Computed values

With DFT-r2SCAN, we obtain for CuZnAl₄ (space group No. 141) a Cu 3d projected DOS at the Fermi level (states/eV per Cu atom) of 0.054, a Zn 3d projected DOS at the Fermi level (states/eV per Zn atom) of 0.013 and an Al 3p projected DOS at the Fermi level (states/eV per Al atom) of 0.23.
Calculations on Sr₂Rh₃Zn (space group No. 166) with DFT-PBEsol yield a minimum optical phonon frequency ω_min at the Γ point (imaginary modes negative) of 78.56 cm-1, a ρph(300 K) in the ab plane of 44.54 μΩ·cm, a phonon contribution to the c-axis resistivity at 300 K of 105.0 μΩ·cm, an electron-phonon mass enhancement parameter λ of 0.490 and a 300 K electron mean free path of 4.814 nm.
With DFT-PBEsol, we obtain for RbAuSeO₂ (space group No. 15) a minimum optical phonon frequency ω_min at the Γ point (imaginary modes negative) of 21.31 cm-1, a mean electronic dielectric constant ε∞ of 4.260 and a long-wavelength index of refraction (isotropic average) of 2.064.
Calculations on K₂GaAlO₄ (space group No. 82) with DFT (LDA) yield a ΔHf of -2.54 eV/atom.
Calculations on Cu2ZnSiTeSe3 (space group Cm) with ensemble Monte Carlo (on r2SCAN's valleys corrected by HSE06) yield a percentage fall in electron velocity from its maximum on doubling the field of 14 %, a maximum of the electron velocity–field curve of 1.26 10⁷ cm/s, a field E at which electron vd reaches 90% of v_max of 13 kV/cm, a Monte Carlo electron mobility along the field of 1400 cm²/(V s), a mean electron energy ⟨E⟩ (F = 100 kV/cm) of 0.510 eV and an electron v_avg from x = 0 to 50 nm under an applied field of 100 kV/cm of 2.55 10⁷ cm/s.
Calculations on LiTlMnCl₄ (space group No. 11) with r2SCAN+U+rVV10 yield an electron effective mass me* along the b direction of 1.3 m0, an electron effective mass at 5° from the normal to the bc plane of 1.8 m0 and a me* at 5° from c of 2.8 m0.
Calculations on TiCrRuAl (space group F-43m) with DFT-r2SCAN yield a mean Bader effective charge QB of Ti of 1.29 e, a mean Bader effective charge QB of Cr of 0.03 e, a mean Bader effective charge QB of Ru of -2.62 e and a mean Bader effective charge QB of Al of 1.31 e.
With r2SCAN+rVV10 shifted to the HSE06 gap, we obtain for C₁₆H₁₁N₄O₃Re (space group No. 2) a refractive index at 589 nm at 43° to the c axis of 1.85, a refractive index at 589 nm in a direction 33° from the b axis of 2.07 and a refractive index n at 36° from [100] (λ = 589 nm) of 2.23.
With optB88-vdW, we obtain for Zn₂HfSnO₆ (space group No. 146) (1/1 superlattice) (remark: doubtful: it includes the strain energy of another functional's geometry) a ΔHf of -2.33 eV/atom.
Calculations on CrPt5Si (space group P4/mmm) with DFT-r2SCAN yield a ρ of 16.53 g/cc, an E_compound − E_competing phases of 0 meV per atom, a cohesive energy of the solid of 5.74 eV/atom and a DOS at EF of 0.87 per eV per atom.
With DFT (LDA), we obtain for BaSr₂O₃ (space group No. 71) a minimum optical phonon frequency ω_min at the Γ point (imaginary modes negative) of 67.58 cm-1, a mean electronic dielectric constant ε∞ of 4.041 and a long-wavelength index of refraction (isotropic average) of 2.010.
Calculations on CoB2O4 (space group C2/c) with r2SCAN+U yield a bulk modulus K of 195 GPa.
With DFT-r2SCAN, we obtain for Sr₂Ag₄Zn₅ (space group No. 69) a Sr 4d projected DOS at the Fermi level (states/eV per Sr atom) of 0.87, an Ag 4d projected DOS at the Fermi level (states/eV per Ag atom) of 0.039 and a Zn 3d projected DOS at the Fermi level (states/eV per Zn atom) of 0.007.
Calculations on Mg3Ga2S6 (space group R3) with r2SCAN shifted to the HSE06 gap yield a RI at 589 nm (polarization ⊥ c) of 2.18 and a refractive index nc at 589 nm of 2.17.
Calculations on CuMg₁₄AlO₁₆ (space group No. 47) with DFT-r2SCAN yield an elastic tensor component C44 of 140 GPa, an elastic tensor component C55 of 144 GPa and an elastic tensor component C66 of 149 GPa.
With HSE06 with spin–orbit coupling, we obtain for In₀.₀₆₂₅Al₀.₀₆₂₅Ga₀.₈₇₅As/GaAs, strained to GaAs (001) a CBO (GaAs relative to In₀.₀₆₂₅Al₀.₀₆₂₅Ga₀.₈₇₅As) of 0.045 eV, a VBO (In₀.₀₆₂₅Al₀.₀₆₂₅Ga₀.₈₇₅As relative to GaAs) of -0.004 eV, a calculated energy gap of In₀.₀₆₂₅Al₀.₀₆₂₅Ga₀.₈₇₅As of 1.264 eV and a calculated energy gap of GaAs of 1.304 eV.